First-principles data

## orthorhombic Ta3Nb5Pt2 in Amm2
DFT (r2SCAN) results
mean distance from Ta to its 14 nearest neighbours: 3.028 Å